Computed values

HSE06+D3 run on OsHBr4Cl2 (P-1) finished: average Cl nearest-neighbor distance = 2.271 angstrom